First-principles data

α-GaN, fluorine interstitial defect next to a fluorine interstitial defect (Fᵢ–Fᵢ) by DFT-r2SCAN (remark: the host may rearrange around F_i–F_i(+1); the host may rearrange around F_i–F_i(0)) => metastable (0/+1) defect level above the top of the valence band 1.48 eV